Computed values

r2SCAN+rVV10 gives TlHfPS₅ (P1̄) a bulk modulus of 20 GPa.
r²SCAN gives BaMnSO (P2₁/m) (biaxially strained by +1% in the (010) plane) a volume of 20.5 Å³/atom.
r2SCAN+rVV10 predicts that C₁₆H₁₆HgN₂O₈S₂ (P1̄) has an electron mass (at 18° from [1−1−1]) of 1.9 m_e, an electron mass (at 12° from [101]) of 3.2 m_e and an electron mass (at 13° from [11−1]) of 7.6 m_e.
HSE gives melt-quenched amorphous Se₃₁.₂Te₂₈.₈Ge₁₇Ga₁₄As₉ (remark: a learned potential made the glass) a theoretical gap without tail states of 1.680 eV.
r²SCAN predicts that SrNiAuP (P4/nmm) has a colour CIELAB (L*) of 74, a colour CIELAB (a*) of 2, a colour CIELAB (b*) of 9 and a colour CIELAB (C*) of 9.
r²SCAN predicts that hexagonal Ba₃YIr₂O₉ has a site moments (Ir) of 0.17 μB.
PBE0 gives substitutional fluorine on the oxygen site next to an interstitial hydrogen atom in cubic scandium(III) oxide a transition level above valence band (+2/0) of 3.87 eV, a transition level above valence band (0/-1) of 5.92 eV and a transition level above valence band (-1/-2) of 5.99 eV.
PET-OMat-S (machine-learned potential) gives Tl₂ReCl₂Br₄(001) (C2/m) (11.8 Å thick) (remark: not the ground state) a surface energy of 0.03 J/m2.
r²SCAN gives Ta₈N (P4₂/mnm) an absorption of a small sphere in water (400 to 700 nm) of 14 μm²/μm³ and an absorption of a small sphere in water (700 to 1350 nm) of 5.5 μm²/μm³.
r²SCAN gives Ca2Pd3Cu (R-3m) a reflectance (450 nm) of 50 %, a reflectance (550 nm) of 58 %, a reflectance (633 nm) of 58 % and a reflectance (650 nm) of 59 %.
r²SCAN predicts that KGaP₄O₁₂ (C2/m) has a strongest infrared line of 966 cm-1, a strongest infrared line's intensity of 2401 km/mol, a total infrared intensity of 12380 km/mol and a highest polar longitudinal frequency of 1333 cm-1.
r²SCAN predicts that Ni₁₂ZnAs₃ (P4/mmm) has a mean Bader charge (Ni) of 0.01 e, a mean Bader charge (Zn) of 0.31 e and a mean Bader charge (As) of -0.15 e.
r²SCAN predicts that substitutional yttrium on the calcium site next to a calcium-site vacancy in α-calcium difluoride (remark: the host may rearrange around Y_Ca–v_Ca(-3); at or just beyond a band edge in HSE06) has a transition level above valence band (-1/-3) of 8.42 eV.
HSE gives Cs₂KVBr₆ (Fm3̄m) a sizes of the largest moments within atomic spheres (V) of 1.83 μB.
r²SCAN gives Ba₂Pd₄Sb₃P (P4̄m2) an absorption of a small sphere in water (400 to 700 nm) of 28 μm²/μm³ and an absorption of a small sphere in water (700 to 1350 nm) of 7.1 μm²/μm³.
r²SCAN predicts that PdAs₂O₆ (palladium(II) metaarsenate) (Pmna) has an electrons per atom (filled shells, Pd 4d) of 8.5, a band centre from the valence band top (filled shells, Pd 4d) of -1.33 eV, an electrons per atom (filled shells, As 4s) of 0.6, a band centre from the valence band top (filled shells, As 4s) of -10.18 eV, an electrons per atom (filled shells, As 4p) of 1.2 and a band centre from the valence band top (filled shells, As 4p) of -6.21 eV.
GGA-PBEsol predicts that substitutional tellurium on the bromine site in Cs₂AgBiBr₆ (caesium silver bismuth bromide) (I4/mmm) (substitution level 1/18) (remark: doubtful: the moment doesn't fit the electron count, so bands are partly filled on this k-mesh) has a net spin moment of the cell of 0.574 μB and a largest spin moment on one atom of 0.226 μB.
HSE gives C₁₀H₃₂CuN₂O₁₄P₄ (P1̄) a theoretical least direct gap of 4.88 eV.
PET-MAD-S 1.6 (machine-learned potential) predicts that Li₅H₄F (R3̄m) has a lowest optical phonon at the zone centre (negative if imaginary) of 139.3 cm⁻¹.
r²SCAN predicts that MnFe₄Si₃(211) (Im3̄m) has a surface energy of 2.32 J/m2.
r2SCAN with HSE06 band edges gives an oxygen-site vacancy in rhombohedral samarium oxide fluoride (defect formation energy minimized over growth conditions) (remark: further charges may be stable) a formation energy with Fermi level at valence band top (charge +2) of -7.54 eV, a formation energy with Fermi level at valence band top (charge +1) of -3.77 eV, a formation energy with Fermi level at valence band top (charge 0) of 0.75 eV, a formation energy with Fermi level at valence band top (charge -1) of 6.29 eV and a formation energy with Fermi level at valence band top (charge -2) of 12.00 eV.
HSE predicts that Cu₄TiSe₄ (I4̄2m) has an electronic permittivity of 8.12, a refractive index of 2.85, a birefringence of 0.018, a reflectance below the gap of 0.231 and an electronic polarisability of 29.8 Å³ per formula unit.
r²SCAN gives substitutional vanadium on the titanium site (site 1 of 3) in TaTi₅C₄Si₂ (P3̄m1) (substitution level 1/20) a density of states within about 0.4 eV of the Fermi level of 0.322 states/eV per atom.
r²SCAN predicts that Ba₂Co₂Ge₂C (P1̄) has a field gradient Vzz (Ba) of -5.95 ×10²¹ V/m², a field gradient's asymmetry (Ba) of 0.90, a quadrupole coupling size (Ba) of 34.0 MHz, a highest NQR line (Ba) of 19.2 MHz, a field gradient Vzz (Co) of 4.94 ×10²¹ V/m² and a field gradient's asymmetry (Co) of 0.32.
LAK predicts that Y substituting for W in D019 WIr3 (P63/mmc) (25% Y) has a density of states within about 0.4 eV of the Fermi level of 0.412 states/eV per atom.
r2SCAN shifted to the HSE06 gap predicts that KSmF₄ (Pnma) has a refractive index at 589 nm (along a) of 1.52, a refractive index at 589 nm (along b) of 1.53 and a refractive index at 589 nm (along c) of 1.52.
HSE predicts that BiMnRuO₆ (P4₂nm) has a theoretical least direct gap of 0.79 eV.
r²SCAN gives LaScAl (P4/nmm) an electrons per atom (filled shells, La 5d) of 2.3, a band centre from the Fermi level (filled shells, La 5d) of -1.21 eV, an electrons per atom (filled shells, La 4f) of 0.1, a band centre from the Fermi level (filled shells, La 4f) of -0.86 eV, an electrons per atom (filled shells, Sc 3d) of 1.8 and a band centre from the Fermi level (filled shells, Sc 3d) of -1.30 eV.
r²SCAN predicts that LiNpClF4 (C2/m) has an effective density of valence states at 300 K of 1.1e+21 per cm³, a distance to the next valence band of its spin of 0.01 eV and a distance to the valence top of the other spin of 1.08 eV.
r2SCAN with HSE06 band edges gives substitutional tungsten on the niobium site in beta-niobium(V) oxynitride (remark: further charges may be stable) a unpaired electrons (charge +1) of 0.00 and a unpaired electrons (charge 0) of 1.
HSE06+SOC gives Sn2Sb2Te5 (P-3m1) a undoped Seebeck coefficient (600 K) of 158 μV/K and a undoped Seebeck coefficient (900 K) of 130 μV/K.
CAM-B3LYP predicts that C10H14MgN4O8 (P-1) (-0.75% biaxial strain in the (001) plane) has a theoretical smallest direct gap of 8.075 eV.